Computed values

Lu2O2S (space group P-3m1), at 300 K | r2SCAN meta-GGA | phonon frequency at which cumulative κ_lat reaches 50% of the total: 69 cm⁻¹ | phonon frequency at which cumulative κ_lat reaches 90% of the total: 148 cm⁻¹
trigonal I6LiRbTe (space group P312) | PBEsol+D3 (remark: doubtful: it relaxed to a cell whose proportions differ from the given one's by over 8%) | elastic Debye temperature θ_D: 80.13 K
Sc8RuSn2 (space group Immm) | r2SCAN meta-GGA | bandgap calculated with spin–orbit coupling (SOC): 0.00 eV
monoclinic MgSe4Zr2 (space group P2/m) | r2SCAN meta-GGA (remark: metallic, and in good metals electrons carry most of the heat) | Pugh's ductility index (B/G): 1.58 | compressional wave velocity: 4.60 km s⁻¹ | transverse sound velocity: 2.69 km s⁻¹ | average speed of sound: 2.99 km s⁻¹ | θ_Debye: 313 K | theoretical minimum κ_L: 0.69 W/m·K
Sc12Ni6Ga (space group Im-3) | r2SCAN meta-GGA | plasma frequency: 1.66 eV | rms electron group velocity at E_F: 1.54 ×10⁵ m/s | ρ_0λ product: 30.9 ×10⁻¹⁶ Ω m² | spin polarization P of the electric current: 1 %
K2PrBr5 (space group Pnma) | r²SCAN+rVV10 (remark: 4f levels left out) | band gap pressure coefficient: -45.4 meV/GPa | calculated ∂E_g/∂(ln V): 0.93 eV | calculated derivative of the smallest direct gap with respect to ln V: 0.14 eV | incompressibility K: 20.5 GPa
BaSrZnO3 (space group Cmcm) | r2SCAN meta-GGA | barium electric field gradient (V_zz): 7.07 ×10²¹ V/m² | electric field gradient asymmetry η at the barium nucleus: 0.33 | Ba quadrupolar coupling constant C_Q (absolute value): 40.4 MHz | highest pure quadrupole resonance frequency of barium: 20.5 MHz | strontium electric field gradient (V_zz): 10.3 ×10²¹ V/m² | electric field gradient asymmetry η at the strontium nucleus: 0.24
monoclinic Au8Pd2Sn (space group C2/m) | r2SCAN meta-GGA | ε_2^inter(0.5 eV): 98 | ε_2^inter(0.75 eV): 43 | ε_2^inter(1 eV): 24 | ε_2^inter(1.25 eV): 18 | ε_2^inter(1.5 eV): 16 | ε_2^inter(2 eV): 13
triclinic C19H16FN3O (space group P-1) | r²SCAN+rVV10 shifted to the HSE06 gap | calculated energy difference ΔE (absorption onset minus band gap): 0.00 eV | lowest photon energy with direct absorption coefficient α_dir ≥ 10 μm⁻¹: 3.39 eV | α_dir(589 nm): 0.00 per μm | theoretical maximum power conversion efficiency of a 0.5 μm thick solar cell from direct absorption: 1.8 %
tetragonal BaNRh (space group P42/mmc) | r2SCAN meta-GGA | ρλ along the worst axis: 402 ×10⁻¹⁶ Ω m²
orthorhombic CaCrF7Sr (space group Pnma), evaluated at temperature T = 300 K | r²SCAN+U | cubic anharmonicity of the forces at classical thermal amplitudes as a percentage of the harmonic term: 19 | percentage share of four-phonon interactions in the scattering of heat-conducting phonons: 19 | percentage contribution of tunneling to thermal conductivity: 39
W3Si4 (space group I4/mmm) | DFT-LDA | atomic volume: 13.5 A^3/atom
trigonal Hg3SSe5Zn3 (space group P3m1) | HSE12s | calculated minimum vertical band gap: 0.621 eV
monoclinic CoS8Ti4 (space group C2/m) | r²SCAN with spin–orbit coupling | cobalt orbital moment m_orb for the [1 0 0.13] spin direction: 0.076 μ_B | cobalt orbital moment m_orb for the [0.46 0 1] spin direction: 0.066 μ_B
tetragonal Ba3Mn2S6 (space group I4/mmm) | r2SCAN meta-GGA (remark: without LO-TO splitting) | highest Γ-point phonon frequency: 342 cm⁻¹
trigonal BiCaO6Pu (space group P-31c) | r2SCAN meta-GGA | magnitude of the spin contribution to the plutonium magnetic moment in the presence of SOC: 1.08 μ_B | total m_s (with SOC): 0.95 μB per formula unit